First-principles data

DFT (PBEsol) gives silicon pyrophosphate (SiP₂O₇) (space group P6₃/m) a bulk modulus K of 85 GPa.
DFT (r2SCAN) gives Co1 Cu3 La2 (space group Pmm2) a bulk modulus K of 71 GPa.
DFT (r2SCAN) predicts that Rh6 Ta1 Zn5 (space group Cmmm) has a bulk modulus K of 206 GPa.
DFT (r2SCAN) predicts that Ca2 Cu3 Mg1 Sn4 (space group P4̄m2) has a bulk modulus K of 64 GPa.
PBE+D3 predicts that Nb₂CAs MAX phase has a bulk modulus K of 222 GPa. Experiment gives it a bulk modulus of 224 GPa (MAX phase).
DFT (r2SCAN) gives Li1 O4 Tl1 Zn2 (space group I4̄2m) a bulk modulus K of 101 GPa.
r2SCAN+U gives Ca2Cu3O5 (space group Cmmm) a bulk modulus K of 127 GPa.
DFT (r2SCAN) predicts that Fe1 Ni12 Os1 Zn2 (space group P4/mmm) has a bulk modulus K of 210 GPa.